{"formula": "tetragonal zircon VBiO4", "sg": "I41/amd", "xc": "PBE+D3", "conventional cell volume (24 atoms) [Å³]": 347.0}
{"formula": "GeSi2Te3", "sg": "R3m", "xc": "optB86b-vdW", "conventional cell volume (hexagonal axes) [Å³]": 489.6, "number of formula units Z": 3, "volume per atom [Å³]": 27.20}
{"formula": "MnNi2Co", "sg": "P2/m", "xc": "SevenNet-l3i5 (machine-learned potential)", "conventional cell volume [Å³]": 44.25, "number of formula units Z": 1}
{"formula": "Al5P4Sb", "sg": "Cm", "xc": "r2SCAN meta-GGA", "conventional cell volume [Å³]": 441.6, "number of formula units Z": 2}